compound, symmetry, system, functional, largest principal value of the r2SCAN BTE lattice thermal conductivity tensor at 100 K [W/m-K], "average LTC at 100 K excluding isotope scattering, from r2SCAN Boltzmann transport calculations [W/m-K]", four-phonon (4ph) share of scattering among the phonons responsible for heat transport at 100 K from the Peierls–Boltzmann equation in r2SCAN [%], "MFP below which phonons contribute 50% of κ_lat at 100 K (r²SCAN, BTE) [nm]", "lattice contribution to the thermal conductivity along a at 100 K (Boltzmann transport, r2SCAN functional) [W/m-K]", phonon thermal conductivity along b at 100 K from r²SCAN Boltzmann transport calculations [W/m-K]
α-Bi2O3, P21/c, "temperature: 100, grain: 2", r2SCAN+rVV10, 8.01, 6.55, 3.0, 86.4, 7.56, 5.09